First-principles data

* Au6BaCaMg4 (I4/mmm): WC density of states within about 0.4 eV of the Fermi energy 0.409 states/eV per atom
* KAgSiAs2 (Cmme): r2SCAN+rVV10 calculated lowest direct bandgap 0.85 eV